| crystal | symmetry | theory | remark | result |
|---|---|---|---|---|
| YGaSnSi | P4/mmm, #123 | HSE06 | - | volume of the unit cell (Z = 2) 168.2 Å³; volume per atom 21.02 Å³ |
| InAl3P3Bi | P3m1 | r2SCAN+D3(BJ) | - | conventional cell volume 192.3 Å³; number of formula units Z 1 |
| Li6H2ClF3 | Cm | r2SCAN+D3(BJ) | - | conventional cell volume 228.6 Å³; number of atoms in the cell 24 |
| purple plague (AuAl2) | - | MS2 | - | cell volume (Z = 4) 217.5 Å³ |
| InGa2AlAs2P2 | P2 | r2SCAN | - | volume of the unit cell 182.7 Å³; number of atoms in the cell 8 |
| Li2PbGeTe3Se | Cm, #8 | optPBE-vdW | - | cell volume V (Z = 2) 482.6 Å³ |
| MgCdTe2 | I-42d, #122 | r2SCAN+rVV10 | - | unit-cell volume 543.5 Å³; number of formula units Z 4; volume per atom 33.97 Å³ |
| ordered Mg0.25Zn0.75S | P-43m, #215 | WC | - | volume of the conventional unit cell (8 atoms) 163.8 Å³ |
| CdGeNAs | P3m1 | PET-OMat-S (machine-learned potential) | - | unit cell volume 80.73 Å³; number of atoms in the cell 4 |
| Zr2Pt3Ga2 | P6_3/mmc, #194 | PBE | - | unit-cell volume (14 atoms) 246.1 Å³ |
| Hf2Co2Zn | Immm, #71 | PET-OMat-S (machine-learned potential) | - | unit cell volume (10 atoms) 155.4 Å³ |
| TaMnGe | P-62m, #189 | r2SCAN | - | unit cell volume 134.8 Å³; number of atoms in the cell 9 |
| CsPbBrCl2 | P4/mbm, #127 | r2SCAN+rVV10 | - | unit cell volume (Z = 2) 357.8 Å³ |
| ScCoSi | Pnma, #62 | PBEsol | - | cell volume V 170.1 Å³; number of formula units Z 4 |
| Ba3Sr3Ge2O2 | R-3m, #166 | AM05 | - | volume of the unit cell (hexagonal axes) 833.0 Å³; number of formula units Z 3; volume per atom 27.77 Å³ |
| TiFeB2 | Pmn21 | SevenNet-l3i5 (machine-learned potential) | not the ground state | conventional cell volume 74.62 Å³; number of formula units Z 2; volume per atom 9.328 Å³ |
| Mg2Ge3O8 | C2/m, #12 | MACE-MPA-0+D3(BJ) (machine-learned potential) | - | cell volume (26 atoms) 272.9 Å³ |
| Al3SbTe2 | I4/mmm, #139 | PBEsol | - | volume of the conventional unit cell 284.6 Å³; number of formula units Z 2; volume per atom 23.72 Å³ |
| ordered Sn0.5Si0.5O2 | P222_1, #17 | r2SCAN | - | unit cell volume 211.9 Å³; number of atoms in the cell 12; volume per atom 17.66 Å³ |
| Bi8TiF6 | C2/m, #12 | r2SCAN | - | cell volume V (60 atoms) 1589 Å³ |
| In4N2PAs | Pm, #6 | HSE06 | - | unit-cell volume 166.4 Å³; number of formula units Z 1 |
| In3Ga2AlN6 | Cm, #8 | GFN1-xTB (tight binding) | - | cell volume 356.3 Å³; number of formula units Z 2; volume per atom 14.85 Å³ |
| Ni6Ga2C | Fm-3m, #225 | r2SCAN+rVV10 | - | unit cell volume (36 atoms) 379.1 Å³; volume per atom 10.53 Å³ |
| Fe12SiO4(PO4)7 | P1 | r2SCAN+U | - | cell volume V 602.2 Å³; number of atoms in the cell 52 |
| TaVRh6 | P4/mmm, #123 | r2SCAN | - | unit-cell volume 111.6 Å³; number of atoms in the cell 8 |
| RbTlSe4 | Cm, #8 | r2SCAN+rVV10 | - | unit-cell volume (Z = 2) 350.9 Å³ |
| Na4SnO4 | P-1, #2 | PBEsol | - | unit cell volume (Z = 2) 269.4 Å³ |
| L12 Au3Ag | Pm-3m | PBEsol | - | conventional cell volume 68.31 Å³; number of formula units Z 1; volume per atom 17.08 Å³ |
| Sr2CoFeO6 | P4/mmm, #123 | r2SCAN | - | cell volume 110.0 Å³; number of atoms in the cell 10 |
| InPS4 | P-1, #2 | r2SCAN+rVV10 | - | unit cell volume (Z = 2) 278.5 Å³ |
| MgMn2O8 | P-3m1 | optB88-vdW | - | cell volume V 146.0 Å³; number of atoms in the cell 11; volume per atom 13.28 Å³ |
| Pt4Cu3 | I4/mmm, #139 | HSE06 | - | cell volume V (Z = 2) 193.2 Å³ |